Calculated properties

| compound | symmetry | theory | result |
|---|---|---|---|
| orthorhombic ordered FeGa1.5Al2.5 | Pmmn, orthorhombic | r2SCAN meta-GGA | conventional cell volume (80 atoms) 1169 Å³; volume per atom 14.61 Å³ |
| Cs2SnF2Br2Cl2 | Fmmm | PET-MAD-S 1.6 (machine-learned potential) | conventional cell volume 1118 Å³; number of formula units Z 4 |
| WSTe | R3m | PBE+D3(BJ) | conventional cell volume (hexagonal axes) 182.2 Å³; number of formula units Z 3 |
| orthorhombic PtSrZn | Pnma, orthorhombic | r2SCAN+SOC | conventional cell volume (12 atoms) 260.1 Å³; volume per atom 21.68 Å³ |
| Sr4SbP2 | I-42d | r2SCAN+rVV10 | conventional cell volume (28 atoms) 850.9 Å³ |
| AgTlI2 | I4/mcm | PET-OMat-S (machine-learned potential) | conventional cell volume 570.0 Å³; number of atoms in the cell 16 |
| cubic antiperovskite NNi3Zn | - | GGA-PBE | conventional cell volume 53.48 Å³; number of atoms in the cell 5 |
| tetragonal NbO6Sr2Ti | P4/mmm, tetragonal | MACE-MPA-0 (machine-learned potential) | conventional cell volume 129.9 Å³; number of formula units Z 1 |
| Ca2TlGaN2 | P4mm | SCAN | conventional cell volume 103.6 Å³; number of formula units Z 1 |
| hexagonal Ca2Ga6La | P6/mmm, hexagonal | r2SCAN meta-GGA | conventional cell volume (Z = 1) 209.8 Å³; volume per atom 23.31 Å³ |
| hexagonal IrLa3Pd2Sn3 | P-62m, hexagonal | r2SCAN meta-GGA | conventional cell volume (9 atoms) 213.6 Å³ |
| monoclinic Br3IV2 | C2/m, monoclinic | r2SCAN+U+rVV10 | conventional cell volume 669.6 Å³; number of formula units Z 4 |
| rhombohedral AgPS2 | R-3, rhombohedral | PET-MAD-S 1.6 (machine-learned potential) | conventional cell volume (hexagonal axes) 1547 Å³; number of formula units Z 18; volume per atom 21.49 Å³ |
| Al4Ge | I4/m | r2SCAN meta-GGA | conventional cell volume (10 atoms) 163.3 Å³; volume per atom 16.33 Å³ |
| monoclinic NSSb | P21/c, monoclinic | rVV10 | conventional cell volume (Z = 4) 372.7 Å³ |
| tetragonal Al2CuPt | P4/mmm, tetragonal | SevenNet-0 (machine-learned potential) | conventional cell volume 56.22 Å³; number of atoms in the cell 4; volume per atom 14.06 Å³ |
| rhombohedral As6CoO24Zr4 | R-3, rhombohedral | r2SCAN+U | conventional cell volume (hexagonal axes) 1609 Å³; number of atoms in the cell 105 |
| orthorhombic Se4SrTa2 | Pbcm, orthorhombic | r2SCAN+rVV10 | conventional cell volume (28 atoms) 657.4 Å³ |
| rhombohedral NiRu3Zr2 | R-3m, rhombohedral | HSE06 hybrid DFT | conventional cell volume (hexagonal axes) 278.9 Å³; number of formula units Z 3 |
| rhombohedral Be2Hg3S5 | R3m, rhombohedral | GGA-PBEsol | conventional cell volume (hexagonal axes) 617.2 Å³; number of formula units Z 3 |
| orthorhombic Li4MgN4W | Pmmn, orthorhombic | r2SCAN meta-GGA | conventional cell volume (Z = 2) 221.2 Å³; volume per atom 11.06 Å³ |
| tetragonal As10Ba5Fe8Ru2 | I4/m, tetragonal | r2SCAN meta-GGA | conventional cell volume 1062 Å³; number of formula units Z 2; volume per atom 21.25 Å³ |
| rhombohedral CrN5Ta3V | R3m, rhombohedral | PET-OMat-S (machine-learned potential) | conventional cell volume (hexagonal axes) 301.3 Å³; number of formula units Z 3 |
| orthorhombic Ba2GeSe4 | Ama2, orthorhombic | r2SCAN+rVV10 | conventional cell volume (Z = 4) 896.8 Å³ |